First-principles data

- a-Se50Si24Te26: r2SCAN+rVV10 (remark: a learned potential made the glass) harmonic heat capacity (100 K) 0.200 J/(g K), harmonic heat capacity (150 K) 0.238 J/(g K), harmonic heat capacity (200 K) 0.262 J/(g K), harmonic heat capacity (250 K) 0.277 J/(g K), harmonic heat capacity (300 K) 0.287 J/(g K), harmonic heat capacity (400 K) 0.297 J/(g K)